According to r2SCAN, Na2SrBe2F8 (R-3m) has a mh (∥ ab) of 4.2 mₑ and a hole effective mass along [001] of 25 mₑ.
According to r2SCAN, ScIr3H (Pm-3m) has a calculated density of 16.52 g cm⁻³, a formation energy with respect to competing phases of 98 meV per atom, a cohesive energy of the solid of 6.04 eV atom⁻¹ and a DOS at EF of 0.60 per eV per atom.
At the r2SCAN level, Mg2ZnBN3 (P63/mmc) shows an εs of 8.4.
According to r2SCAN + spin-orbit coupling, holes in CaSn2O4 (Imma) has an absolute Seebeck coefficient S(T = 600 K) at doping level N = 1e+18 cm⁻³ of 648 μV K⁻¹, an absolute Seebeck coefficient S(T = 600 K) at doping level N = 1e+19 cm⁻³ of 450 μV K⁻¹, an absolute Seebeck coefficient S(T = 600 K) at doping level N = 1e+20 cm⁻³ of 258 μV K⁻¹ and an absolute Seebeck coefficient S(T = 600 K) at doping level N = 1e+21 cm⁻³ of 100 μV K⁻¹.
At the PET-OMAD-S (machine-learned potential) level, Ta4AlPb (I422) (remark: without LO-TO splitting) shows a highest phonon wavenumber at q = 0 (without LO–TO splitting) of 410 cm⁻¹.
According to revPBE+D3, lawsonite (CaAl2Si2O7(OH)2·H2O) (Cmcm) has a heat of formation of -2.34 eV atom⁻¹. When it is measured, the formation enthalpy is -4846 kJ/mol for CaAl2Si2O7(OH)2(H2O) (lawsonite, 298 K).
At the r2SCAN level, YTaIr2Sb2 (Pmn21) shows a band gap pressure coefficient of -3.7 meV/GPa, a calculated V(dE_g/dV) of 0.53 eV and a bulk modulus B of 144 GPa.
According to r2SCAN, Ca5AgO6 (C2/m) has an electron effective mass for density of states calculations of 22 mₑ, a conduction band effective density of states Nc at 300 K of 2.7e+21 cm⁻³, an E(next same-spin CB) − E(lowest CB) of 3.12 eV, an effective mass of holes of 2.3 mₑ, a valence-band density-of-states effective mass of 8.1 mₑ and an effective density of states in the valence band at 300 K of 5.8e+20 cm⁻³.